Simulation summary

| Crystal | Symmetry | System | Theory | Electronic density of states near the Fermi level (within about 0.2 eV) [states/eV per atom] | Spin polarization ratio near the Fermi energy [%] | Largest single-site spin moment (m_max) [Bohr magnetons] | E_strain [meV per atom] | Average in-plane stress (σxx + σyy)/2 (tensile > 0) [GPa] |
|---|---|---|---|---|---|---|---|---|
| cubic Nb₃CrC₄ (niobium chromium carbide) | Pm3̄m | (001) biaxial strain, ε = +1% | AM05 | 0.366 | 2.61 | 2.069 | 4.842 | 7.263 |